[r2SCAN meta-GGA] FeGeOTe (space group P212121): hole mass (along c) = 0.33 m_e, hole mass (along a) = 0.42 m_e, hole mass (along b) = 0.44 m_e
[r2SCAN meta-GGA] Ca2Zn6Ga (space group P-3m1): volume = 18 Å³/atom
[HSE06 hybrid DFT] scheelite-type BaWO4 (space group I41/a), [110]–[001] shear strain: +2.4%: lowest optical phonon at the zone centre (negative if imaginary) = 64.31 cm⁻¹
[r²SCAN+rVV10] VPS4 (space group P-1): electron mass within layers = 8.8 m_e, electron density of states mass = 7.4 m_e, effective density of conduction states at 300 K = 5e+20 per cm³, distance to the next conduction band of its spin = 0.10 eV, hole mass = 6.4 m_e, hole mass within layers = 6.0 m_e
[r²SCAN with spin–orbit coupling] Ti2NbCo9 (space group R-3m): magnetic anisotropy constant = 0.68 MJ/m³, magnetic anisotropy energy = 0.070 meV per magnetic atom, magnetic anisotropy field = 2.0 T, magnetic hardness parameter = 1.06, bound on the energy product = 151 kJ/m³, spin magnetisation = 0.87 T
[r2SCAN meta-GGA] Mn5Fe2Pt3 (space group P4/mmm), same cell size and shape as Mn5Fe2Ni3: net moment = 2.1 μB/atom
[r²SCAN+rVV10] GaCl4 (space group C2/m): energy of formation = -1.1 eV/atom
[r2SCAN meta-GGA] CeGdS3 (space group Pnma): volume = 23 Å³/atom
[r2SCAN meta-GGA] aluminate sodalite Cd4Al6O12Te, (1 1 0) facet: surface energy = 1.2 J/m2
[DFT (PBEsol)] Ca3Cu2Zn2P4 (space group P-3m1), neutral Zn antisite on the P site (Zn_P) (4-fold site), supercell size: 44 atoms (remark: doubtful: the moment doesn't fit the electron count, so bands are partly filled on this k-mesh): net spin moment of the cell = 0.565 μB, largest spin moment on one atom = 0.051 μB
[HSE06+BSE] RbLaO2 (space group R3m) (remark: doubtful): binding energy of the lowest direct exciton = 0.574 eV, energy of the lowest bright exciton = 4.712 eV, refractive index at 589 nm with excitons = 2.014
[r2SCAN meta-GGA] PdBiAs2 (space group C2/m): states at the Fermi level = 0.32 per eV per atom
[HSE06 hybrid DFT] CaTcO3 (space group Pnma): calculated band gap = 2.6 eV
[r²SCANh] AgCuHgGeTe4 (space group I-4): volume = 30 Å³/atom
[HSE06 hybrid DFT] NaBH4 (space group P42/nmc), Na vacancy (V_Na): transition level above valence band (+1/-1) = 2.79 eV, transition level below conduction band (+1/-1) = 4.83 eV
[r2SCAN meta-GGA] Mg5Ag6Sn (space group Cmmm): states at the Fermi level = 0.22 per eV per atom
[r²SCAN+rVV10] Th5CdGe4 (space group R3m): density = 9.00 g/cm³, cohesive energy = 5.58 eV/atom, states at Fermi level = 0.496 per eV per atom
[LAK] CuInGaTe4 (space group P222): density of states within about 0.2 eV of the Fermi level = 0.557 states/eV per atom
[PBEsol+D3(BJ)] CaZnOS (space group P63mc): elastic constant C33 = 112.1 GPa, elastic constant C44 = 43.51 GPa, Poisson's ratio (Hill average) = 0.302, longitudinal speed of sound in a polycrystal = 6.064 km/s, transverse speed of sound in a polycrystal = 3.228 km/s, elastic Debye temperature = 421.7 K
[r2SCAN meta-GGA] Pd4InSi (space group Pnma): states at the Fermi level = 0.31 per eV per atom
[r2SCAN meta-GGA] Hf3FePt12 (space group P4/mmm): states at Fermi level with spin-orbit coupling = 0.29 per eV per atom, cohesive energy with spin-orbit coupling = 6.19 eV/atom
[HSE06 hybrid DFT] PbAgO2 (space group P4/mmm): lowest optical phonon at the zone centre (negative if imaginary) = -134.7 cm⁻¹
[r²SCAN+rVV10] SrLaPd2Sb2 (space group P-3m1): absorption of a small sphere in water (400 to 700 nm) = 19 μm²/μm³, absorption of a small sphere in water (700 to 1350 nm) = 7.6 μm²/μm³
[r²SCAN+rVV10] SeS2 (space group C2): elastic constant (C11) = 26.9 GPa, elastic constant (C12) = 3.4 GPa, elastic constant (C13) = 25.3 GPa, elastic constant (C22) = 18.2 GPa, elastic constant (C23) = 9.9 GPa, elastic constant (C33) = 63.3 GPa